CaH2P2O7 (C2/c), electrons
functional: HSE06 + spin-orbit coupling
S (900 K, doping 1e+18 cm⁻³): -554 uV/K
S (900 K, doping 1e+19 cm⁻³): -357 uV/K
S (900 K, doping 1e+20 cm⁻³): -173 uV/K

Ce2PoO2 (I4/mmm)
functional: r2SCAN meta-GGA
n(Ce 5d) per atom summed over filled states: 1.3
centre of gravity of the occupied Ce 5d states with respect to the top of the valence band: -4.72 eV
n(Ce 4f) per atom summed over filled states: 1.2
centre of gravity of the occupied Ce 4f states with respect to the top of the valence band: -0.64 eV
n(Po 6p) per atom summed over filled states: 4.6
centre of gravity of the occupied Po 6p states with respect to the top of the valence band: -2.76 eV

Cl8K3Na3V (R-3m)
functional: r2SCAN+U+rVV10
energy above the convex hull: 38 meV/atom
mass per unit volume: 2.19 g/cm³

Au3Li4 (Immm)
functional: PET-OMat-S (machine-learned potential)
bulk modulus K: 52 GPa

F8K2Zn3 (C2/m)
functional: HSE06 hybrid DFT
calculated energy gap: 6.7 eV

SnTe (P63/mmc)
functional: r2SCAN+rVV10
mean Bader atomic volume of tin: 26.0 Å^3
mean Bader atomic volume of tellurium: 38.4 Å^3

CaIn3Sc5 (P6_3/mcm)
functional: r2SCAN meta-GGA
bulk modulus K: 62 GPa

amorphous HfAl2O5, Ti on Al's site, mean over sites, Fermi level at the valence band's top, against ω-Ti and fcc Al
functional: r2SCAN meta-GGA
remark: the same calculation in HSE06 failed its lab check; a learned potential made the glass
formation energy of the defect with charge +1: -2.18 eV
formation energy of the defect with charge 0: 0.84 eV
formation energy of the defect with charge -1: 5.00 eV

ZrAuGa2 (P4/mmm), at 1.5 GPa
functional: PET-MAD-S 1.6 (machine-learned potential)
frequency of the lowest Γ-point optical mode (negative values denote imaginary frequencies): 91.63 cm⁻¹

NbPd3Ta (P4mm), same cell size and shape as TaNbNi3
functional: OFR2
density of electronic states g(E) within roughly 0.2 eV on either side of the Fermi level: 0.635 states/eV per atom

FeNa2O2 (P-3m1)
functional: GGA-PBEsol
remark: not the ground state
mass per unit volume: 3.130 g/cm³
mean nearest-neighbor separation: 2.167 angstrom
unit-cell parameter a: 3.086 angstrom
unit-cell parameter c: 8.608 angstrom
mean bond length between the Fe site and its 6 nearest neighbours: 2.103 angstrom

CTe5V4 (C2/m)
functional: r2SCAN+rVV10
maximum local spin magnetic moment μ_spin within a sphere: 1.31 μB